Compound; Space group; Theory; Result
SrPtGa3; I4mm; r²SCAN+SOC; cell volume V (Z = 2) 204.2 Å³
Fe4PtPd2Ni3; P4mm; DFT (r2SCAN); "cell volume 126.2 Å³; number of atoms in the cell 10"
WRuIr2; Pmm2; PET-MAD-S 1.6 (machine-learned potential); "volume of the unit cell 57.70 Å³; number of formula units Z 1; volume per atom 14.42 Å³"
MnFe3Ni12; P4/mmm; HISS; cell volume V (Z = 1) 180.1 Å³
Fe3O4; F-43m; DFT (PBEsol); "volume of the unit cell 576.0 Å³; number of formula units Z 8"
YI2Cl; C2/m; r²SCAN+rVV10; "cell volume 638.9 Å³; number of formula units Z 4"
PbSiCSn; P3m1; DFT (PBE); "cell volume 90.76 Å³; number of atoms in the cell 4"
BN; Fmm2; r²SCAN+rVV10; "unit cell volume 70.81 Å³; number of atoms in the cell 8"